Simulation summary

formula	space group	functional	result
ZrTa2Al4	I4/mmm	r2SCAN	mean atomic volume 17.4 A^3/atom
cubic Cs2NiH6	Fm-3m	r2SCAN	distance between the nearest nickel and hydrogen atoms 1.50 Å; distance between the nearest cesium and hydrogen atoms 3.18 Å
monoclinic Li2AgBi3Se6	C2/m	r2SCAN	selenium 4p band centre (filled states only, valence band top at zero) -2.60 eV
tetragonal LaVO4	I4_1/amd	PBEsol	average κ_L at 300 K 7.693 W m⁻¹ K⁻¹; κ_L (⊥ c, 300 K) 6.806 W m⁻¹ K⁻¹; c-axis lattice thermal conductivity at 300 K 9.467 W m⁻¹ K⁻¹; mean phonon thermal conductivity κ_ph at 300 K, excluding phonon-isotope scattering 7.699 W m⁻¹ K⁻¹